Calculated properties

## Na₂SeSnTe (P2₁/m)
PET-OMat-S (machine-learned potential) results
remark: without LO-TO splitting
maximum zone-center phonon frequency (no LO-TO splitting): 207 cm^-1

## Ba₅RhSb₂ (Pbam)
r²SCAN+rVV10 results
DOS at the Fermi level: 0.20 per eV per atom

## Cs₁₀Ga₉H₄MnO₂₄ (P1)
r²SCAN+rVV10 results
magnetic moment: 0.00 Bohr magnetons per atom

## P3̄m1 HfSe₂(0001)/P6₃/mmc BaAgSb(0001) interface
r²SCAN+rVV10 results
work of interfacial separation: 0.749 J/m²
minimum distance across the interface d_min: 3.15 Å
interface dipole: 3.63 eV

## Bi3CuS5 (C2/m)
HSE06 results
calculated Eg (direct): 0.76 eV
calculated band gap in the presence of spin-orbit coupling: 0.35 eV
calculated minimum direct band gap with spin-orbit coupling: 0.37 eV

## Cu6TaVS8 (P-4m2)
r²SCAN shifted to the HSE06 gap results
calculated onset energy in excess of the band gap Eg: 0.40 eV
photon energy at which the direct absorption coefficient reaches 10 μm⁻¹: 2.78 eV
direct contribution to the absorption coefficient at 589 nm: 0.00 per μm
ideal solar conversion efficiency of a 0.5 micron thick PV cell without phonon-assisted absorption: 10.2 %

## F₆GaGeTl (C2)
r²SCAN results
main component Vzz of the EFG tensor at Ge: -12.3 ×10²¹ V/m²
(Vxx − Vyy)/Vzz at the Ge site: 0.50
magnitude of CQ(Ge): 58.5 MHz
highest Ge NQR frequency: 9.56 MHz

## Co₂Hf₂Si₃Zr (Cmcm)
r²SCAN results
net magnetization: 0.14 T
spin polarization P at the Fermi energy: -34 %

## RbCuHfTe2Se (Cmcm)
r²SCAN+rVV10 results
calculated Eg (direct): 0.16 eV
calculated band gap in the presence of spin-orbit coupling: 0.06 eV

## CoO₆WZn₂ (R3), evaluated at temperature T = 300 K
r²SCAN+U results
phononic part of the thermal conductivity: 2.6 W/m-K
monoisotopic lattice thermal conductivity: 2.6 W/m-K
phonon thermal conductivity κph in grains of size 100 nm: 2.1 W/m-K
lattice thermal diffusivity: 0.85 mm²/s
ρc_v: 3.02 MJ/(m³ K)
heat-capacity-weighted anharmonic linewidth-to-frequency ratio in percent: 5.2

## Ba₃OP₂Zn (P4/mmm), under 4.5 GPa
HSE06 results
unit cell dimension a: 4.394 Å
cell length c: 10.29 Å
theoretical density: 4.644 g/cm³
mean nearest-neighbour (NN) spacing: 2.463 Å
shortest bond length from P to its first coordination sphere: 2.164 Å
maximum distance from P to its first-shell neighbors: 2.164 Å

## FeLa₆Ru (P2₁/m), double counting: fixed, bands: r2scan, kelvin: 600
r²SCAN+DMFT at 600 K with a fixed double counting results
DMFT magnetic-ion character of the band-edge states (lesser of the two edge values, 0 if there is no gap or a broad band defines it): 0.00 %

## Cr₃Ge₄Ti₂ (Pnma)
r²SCAN results
highest magnetic moment on any atom: 2.83 μB
net magnetization: 0.00 T
spin polarization ratio at the Fermi energy (absolute value): 0.00 %
energy by which FM order is favored over the best competing order: -81 meV per magnetic atom

## As₂CuGa₃Se₂ (P4̄m2), Cu-site vacancy
r²SCAN with HSE06 band edges results
charge-state transition level (-1/0) referenced to the VBM: 0.05 eV
charge-state transition level (-1/0) under the CBM: 0.92 eV

## CrS (C2/c), on the r2SCAN structure
RPA results
heat of formation: -0.76 eV/atom
experimental value: formation enthalpy = -155.65 kJ/mol (monoclinic, 298 K)

## KNaO₇S₂ (P1̄)
r²SCAN results
main component Vzz of the EFG tensor at K: -1.64 ×10²¹ V/m²
(Vxx − Vyy)/Vzz at the K site: 0.66
magnitude of CQ(K): 2.38 MHz
highest K NQR frequency: 1.28 MHz
main component Vzz of the EFG tensor at Na: 1.09 ×10²¹ V/m²
(Vxx − Vyy)/Vzz at the Na site: 0.89

## AuGeTe (Pca2₁)
r²SCAN results
elastic constant C44: 22.0 GPa
elastic constant C55: 22.2 GPa
elastic constant C66: 22.1 GPa

## B₂CaPd₇Sr₂ (R3̄m)
r²SCAN results
orbital-resolved DOS at EF for Sr 4d (eV⁻¹ per Sr atom): 0.22
orbital-resolved DOS at EF for Ca 3d (eV⁻¹ per Ca atom): 0.077
orbital-resolved DOS at EF for Pd 4d (eV⁻¹ per Pd atom): 0.084
orbital-resolved DOS at EF for B 2p (eV⁻¹ per B atom): 0.25

## Nb₇S₁₂ (C2/m), (001) surface plane, terminated by 3 S, with 3 Nb beneath
r²SCAN+rVV10 results
E_vac − EF: 6.18 eV

## Na₇O₆Sb (R3)
GW (G₀W₀@r²SCAN) results
calculated Eg: 4.21 eV

## CoLa₈Pd₂Rh (P2/m)
r²SCAN results
main component Vzz of the EFG tensor at Pd: -16.8 ×10²¹ V/m²
(Vxx − Vyy)/Vzz at the Pd site: 0.45
magnitude of CQ(Pd): 268 MHz
highest Pd NQR frequency: 77.6 MHz

## Hg₂MgSe₅Zn₂ (R3m)
PET-OMat-S (machine-learned potential) results
remark: without LO-TO splitting
maximum zone-center phonon frequency (no LO-TO splitting): 289 cm^-1

## AuLaO₃ (P2₁/m)
HSE06 results
calculated Eg: 3.40 eV

## CsNaNpTe₃ (P2₁/m)
r²SCAN+rVV10 results
magnetic moment: 0.00 Bohr magnetons per atom